First-principles data

| formula | space group | functional | result |
|---|---|---|---|
| Ag2GaO4Sb | P-3m1 | HSE06 | conventional cell volume (Z = 1) 114.2 Å³ |
| As2In3P | P3m1 | MACE-MPA-0 (machine-learned potential) | conventional cell volume 171.8 Å³; number of formula units Z 1 |
| LuTe | P63/mmc | PET-OMat-S (machine-learned potential) | unit cell volume (4 atoms) 110.0 Å³ |
| ordered Hf0.5Zr0.5SiO4 | I-4m2 | PBEsol | cell volume (24 atoms) 259.4 Å³ |
| CuSScSe | P3m1 | r²SCAN | volume of the conventional unit cell (Z = 1) 79.04 Å³ |
| ordered Sc3Sn0.5Si0.5O | Fm-3m | HSE12s | unit cell volume 664.2 Å³; number of atoms in the cell 40; volume per atom 16.61 Å³ |
| BHf4Te5 | C2/m | r2SCAN+rVV10 | unit-cell volume 496.8 Å³; number of atoms in the cell 20 |
| O8Sn3Sr2 | C2/m | MACE-MPA-0 (machine-learned potential) | cell volume V 401.2 Å³; number of formula units Z 2 |
| ordered PbS0.25Se0.5Te0.25 | P4/mmm | PBEsol | volume of the unit cell 232.4 Å³; number of atoms in the cell 8 |
| HgMn6O13 | P-1 | r2SCAN+U | unit cell volume (40 atoms) 476.0 Å³; volume per atom 11.90 Å³ |
| Br6MnTc | P-31m | r2SCAN+U | cell volume 254.7 Å³; number of formula units Z 1 |
| CuGeO3 (copper germanate) | Pbcm | r2SCAN+U | cell volume V 240.8 Å³; number of formula units Z 4 |
| rock-salt SnSe | Fm-3m | rev-vdW-DF2 | unit cell volume (Z = 4) 227.1 Å³ |
| Cl6CsInPb | P312 | PBEsol | unit-cell volume 325.5 Å³; number of atoms in the cell 9 |
| diamond cubic Si | Fd-3m | PBE | cell volume 163.6 Å³; number of atoms in the cell 8; volume per atom 20.44 Å³ |
| Cd2Zn2Te3Se | C2 | r2SCAN+rVV10 | conventional cell volume 473.3 Å³; number of formula units Z 2; volume per atom 29.58 Å³ |
| RhB | P63/mmc | r²SCAN | unit-cell volume 40.40 Å³; number of formula units Z 2 |
| S7SeZr4 | R3m | r²SCAN | volume of the unit cell (hexagonal axes) 870.7 Å³; number of formula units Z 3 |
| Ag (elemental silver) | Im-3m | EAM (force field) | volume of the unit cell 35.34 Å³; number of atoms in the cell 2; volume per atom 17.67 Å³ |
| Ca2PdPt | P4/mmm | SCAN | volume of the conventional unit cell 82.83 Å³; number of atoms in the cell 4 |
| NpZrN2 | R-3m | r²SCAN | cell volume (hexagonal axes, 12 atoms) 161.5 Å³; volume per atom 13.46 Å³ |
| O21PbTa3Y8 | C2 | r2SCANh | volume of the conventional unit cell (132 atoms) 1764 Å³ |
| Al2Se5 | C2/m | r2SCAN+rVV10 | conventional cell volume 349.3 Å³; number of atoms in the cell 14; volume per atom 24.95 Å³ |
| Ti4Nb2C3N3 | Pm | PET-MAD-S 1.6 (machine-learned potential) | unit cell volume (Z = 1) 123.6 Å³; volume per atom 10.30 Å³ |
| AgCaO4P | Cmcm | r²SCAN | unit cell volume 359.2 Å³; number of atoms in the cell 28 |
| AlMg2O6Ta | R3 | r²SCAN | volume of the conventional unit cell (hexagonal axes) 306.0 Å³; number of formula units Z 3 |
| beta-disodium disulfide | - | r2SCAN+rVV10 | cell volume (8 atoms) 172.2 Å³ |
| Si2Te3 (disilicon tritelluride) | Cm | HSE06 | volume of the conventional unit cell 814.8 Å³; number of atoms in the cell 20; volume per atom 40.74 Å³ |
| P2Te3 | C2/m | PET-MAD-S 1.6+D3(BJ) (machine-learned potential) | unit-cell volume (Z = 4) 538.3 Å³ |
| ordered Hf0.5Ti0.5Pd2O6 | C2/m | SG4 | unit-cell volume 383.1 Å³; number of atoms in the cell 36 |
| Ge5La8S | I-4 | r²SCAN | unit cell volume (Z = 2) 806.1 Å³ |
| AgIn4 | R-3m | r2SCAN+D3(BJ) | unit cell volume (hexagonal axes, Z = 3) 351.9 Å³ |